Simulation summary

* ZnMnTe2 (R3m): r2SCAN+rVV10 unit cell volume (hexagonal axes) 353.9 Å³, number of atoms in the cell 12
* SrNiAl2 intermetallic (R3m, no. 160): DFT-PBEsol unit cell volume (hexagonal axes, 12 atoms) 259.7 Å³
* palladium copper antimonide (PdCu2Sb2) (P21/m, no. 11): r2SCAN+rVV10 unit cell volume (70 atoms) 1242 Å³, volume per atom 17.74 Å³
* cesium manganese iodide (Cs2MnI6) (Fm-3m, no. 225): DFT-PBE unit cell volume (Z = 4) 1607 Å³